Within r2SCAN, harmonic, at constant volume, Pd₂AsTe (space group P2₁/c, no. 14) is found to have a molar heat capacity at constant volume at 298 K (harmonic, r²SCAN) of 96.8 J/(mol K).
Within r2SCAN, Sc8Ga2Bi (space group C2/m) is found to have an E_hull of 76 meV atom⁻¹, an E_coh per atom of 4.05 eV per atom, a D(E_F) of 0.75 per eV per atom, a bare electronic specific heat coefficient γ of 19.6 mJ/(mol K²), a density of 4.81 g/cm3 and a SOC-corrected formation energy of -0.390 eV per atom.
Within r2SCAN, Ni₅Al₃ with zinc occupying 1 out of 9 aluminum sites is found to have a relative volume of formation of -9.35 %, an enthalpy of formation of -0.527 eV/atom and an E(compound) − E(competing phases) of -0.0042 eV/atom.
Within r2SCAN, Y₄NiZn (space group F4̄3m, no. 216) is found to have an E_hull of 18 meV atom⁻¹, an E_coh per atom of 4.02 eV per atom, a D(E_F) of 0.84 per eV per atom, a bare electronic specific heat coefficient γ of 11.94 mJ/(mol K²) and a density of 5.38 g/cm3.
YPt₂ZnAl (space group I4̄m2, no. 119) was studied in r2SCAN, where its E_hull equals 39 meV atom⁻¹, its E_coh per atom equals 5.15 eV per atom, its D(E_F) equals 0.43 per eV per atom, its bare electronic specific heat coefficient γ equals 5.10 mJ/(mol K²), its density equals 10.42 g/cm3 and its SOC-corrected formation energy equals -1.023 eV per atom.
Within r2SCAN+rVV10, non-crystalline Si₉₅H₅ (mass density 2.243 g cm⁻³) (remark: a learned potential made the glass) is found to have a phonon contribution to the entropy at 300 K of 2.43 k_B per atom and a zero-point energy per atom of 64.9 meV atom⁻¹.
La₃Pd₂Ag₄ (space group C2/m, no. 12) was studied in r2SCAN, where its E_hull equals 39 meV atom⁻¹, its E_coh per atom equals 3.98 eV per atom, its D(E_F) equals 0.63 per eV per atom, its bare electronic specific heat coefficient γ equals 13.32 mJ/(mol K²) and its density equals 8.20 g/cm3.
Y₄GeSbSe₂ (space group P2/m, no. 10) was studied in r2SCAN+rVV10, where its E_hull equals 35 meV atom⁻¹, its E_coh per atom equals 5.40 eV per atom, its D(E_F) equals 0.23 per eV per atom, its bare electronic specific heat coefficient γ equals 4.24 mJ/(mol K²), its density equals 5.71 g/cm3 and its SOC-corrected formation energy equals -1.698 eV per atom.